DFT results

Formula  Space group  Method  Remark  Result
PrPd2P2  I4/mmm  DFT-r2SCAN  4f moments left out  magnetic moment per formula unit 0.00 μB
Pb3C12ClF5  P1  DFT-r2SCAN  -  net moment per formula unit 0.00 μB
KI  P6_3/mmc  DFT-PBE  -  net moment per formula unit 0.00 μB
Al5CoV  P4/mmm  DFT-r2SCAN  -  net moment per formula unit 0.00 μB